Formula	Symmetry	Functional	Remark	Result
YSc2Al6	P6/mmm	DFT-PBEsol	-	volume of the conventional unit cell 169.8 Å³; number of atoms in the cell 9; volume per atom 18.86 Å³
CsFeI3	C2/c	r2SCAN+U+rVV10	-	volume of the unit cell (20 atoms) 772.4 Å³
Zr3Sn2ON	No. 10	DFT-r2SCAN	-	unit-cell volume 239.5 Å³; number of formula units Z 2; volume per atom 17.11 Å³
HfCo4P2	No. 136	DFT-r2SCAN	-	volume of the conventional unit cell (Z = 2) 165.6 Å³; volume per atom 11.83 Å³
magnesioferrite (magnesium ferrite)	-	DFT-PBEsol	not the ground state	cell volume V 599.3 Å³; number of formula units Z 8
K4AgPu3Se8	R-3m	r2SCAN+rVV10	-	conventional cell volume (hexagonal axes) 1381 Å³; number of formula units Z 3; volume per atom 28.78 Å³
TiPt2S3Se3	No. 156	r2SCAN+D3(BJ)	-	cell volume V (Z = 1) 185.1 Å³
Cu2GeS3	Imm2	DFT-HSE06	-	conventional cell volume (Z = 2) 223.6 Å³; volume per atom 18.63 Å³
NbTiO4	No. 65	PET-OMat-S (machine-learned potential)	-	unit cell volume (12 atoms) 138.0 Å³; volume per atom 11.50 Å³
Cs4AlNbBr12	No. 166	SevenNet-l3i5 (machine-learned potential)	-	unit cell volume (hexagonal axes) 2173 Å³; number of atoms in the cell 54
MnFe2Co2	No. 69	DFT-PBEsol	-	unit-cell volume (Z = 4) 214.2 Å³
BaPr3Ni2O8	Amm2	r2SCAN+U	-	cell volume V 374.6 Å³; number of formula units Z 2
BaPbW2O8	No. 119	PET-OMAD-S (machine-learned potential)	-	volume of the unit cell (Z = 2) 436.0 Å³
MnZnOS	No. 156	DFT-PBE	-	unit cell volume (Z = 1) 67.06 Å³
Sr4Pt	No. 64	r2SCAN+rVV10	-	volume of the conventional unit cell 902.2 Å³; number of formula units Z 4
zinc telluride	No. 216	DFT (LDA)	-	volume of the conventional unit cell (Z = 4) 215.5 Å³